Calculated properties

compound & space group & system & theory & remark & result \\
\hline
a-Si$_{42.86}$N$_{57.14}$ (at.%) & - & titanium in an interstitial position (Ti$_\text{i}$), site-averaged & HSE06 & this method failed its lab check in oxides; a learned potential made the glass & transition level above valence band (+3/+1) 1.59 eV; transition level below conduction band (+3/+1) 2.62 eV; transition level above valence band (+2/0) 2.25 eV; transition level below conduction band (+2/0) 1.96 eV \\
orthorhombic GeSe$_{2}$ & Fdd2 & selenium vacancy (V$_\text{Se}$), Wyckoff position 16b at (0.05, 0.07, 0.21) & r2SCAN+rVV10 with HSE06 band edges & further charges may be stable; From another starting structure this defect rearranged the whole cell, so a lower form exists, its energies are upper limits, and its levels may be wrong & transition level above valence band (+2/0) 0.49 eV; transition level below conduction band (+2/0) 2.00 eV; transition level above valence band (0/-1) 1.70 eV; transition level below conduction band (0/-1) 0.78 eV; transition level above valence band (-1/-2) 1.95 eV; transition level below conduction band (-1/-2) 0.54 eV \\
AlTaO4 & I41md & Ta vacancy & r2SCAN with HSE06 band edges & further charges may be stable & transition level above valence band (0/-1) 1.28 eV; transition level below conduction band (0/-1) 3.00 eV; transition level above valence band (-1/-2) 1.56 eV; transition level below conduction band (-1/-2) 2.72 eV \\
orthorhombic barium gallium oxide Ba$_{2}$Ga$_{6}$O$_{11}$ & Pnnm & hydrogen in an interstitial position (H$_\text{i}$) & HSE06 & - & transition level above valence band (+1/-1) 3.62 eV; transition level below conduction band (+1/-1) 0.92 eV \\
monoclinic Cu2SiS3 & Cc & F on S's site, site 4a at 0.38 0.24 0.62 & HSE06 & - & transition level above valence band (+1/-1) 1.28 eV; transition level below conduction band (+1/-1) 1.17 eV \\
BaSi7N10 & Pc & interstitial H & DD-RSH-CAM & - & transition level above valence band (+1/-1) 3.84 eV; transition level below conduction band (+1/-1) 2.47 eV \\
cubic Hg$_{3}$Se$_{2}$Cl$_{2}$ & I2$_{1}$3 & substitutional fluorine impurity at the selenium site (F$_\text{Se}$) & HSE06 & - & transition level above valence band (+1/-1) 2.14 eV; transition level below conduction band (+1/-1) 0.75 eV \\
chalcopyrite MgGeP$_{2}$ & - & hydrogen in an interstitial position (H$_\text{i}$) & HSE06 & - & transition level above valence band (+1/-1) 1.56 eV; transition level below conduction band (+1/-1) 0.55 eV \\
monoclinic Ti$_{2}$Rh$_{2}$SbAs & Pm & substitutional sulfur impurity at the arsenic site (S$_\text{As}$), Wyckoff position 1b at (0.12, 0.5, 0.87) & HSE06 & - & transition level above valence band (+1/0) 1.24 eV; transition level below conduction band (+1/0) 0.26 eV \\
delta-GeS2 & I41/acd & Sb on Ge's site & r2SCAN+rVV10 with HSE06 band edges & - & transition level above valence band (+1/0) 1.71 eV; transition level below conduction band (+1/0) 1.65 eV; transition level above valence band (0/-1) 2.00 eV; transition level below conduction band (0/-1) 1.36 eV \\
fergusonite YNbO4 & C2/c & interstitial Y & r2SCAN with HSE06 band edges & further charges may be stable & transition level above valence band (-2/-3) 4.81 eV; transition level below conduction band (-2/-3) 0.43 eV \\
MgO & Fm-3m & Li on Mg's site next to a vacancy of Mg & PBE0 & - & transition level above valence band (0/-1) 1.64 eV; transition level above valence band (-1/-2) 1.72 eV; transition level above valence band (-2/-3) 2.12 eV \\